First-principles data

1. monoclinic Sn3Pt2S10 in C2/m, monoclinic, freestanding sheet, 2 monolayers: mBEEF surface ionization energy 6.8 eV
2. Ca3In2Ga2 in C2/m: r2SCAN mean Bader basin volume (Ca) 16.1 Å³, mean Bader basin volume (In) 42.4 Å³, mean Bader basin volume (Ga) 28.4 Å³
3. tetragonal SmTiGe in P4/nmm, tetragonal: r2SCAN shear modulus 54 GPa, Young's modulus 134 GPa
4. Y2Se3 in C2/m, holes: HSE06 + spin-orbit coupling highest power factor over relaxation time (300 K) 5.3 ×10¹⁰ W/(m K² s), highest power factor over relaxation time (600 K) 14 ×10¹⁰ W/(m K² s), highest power factor over relaxation time (900 K) 25 ×10¹⁰ W/(m K² s)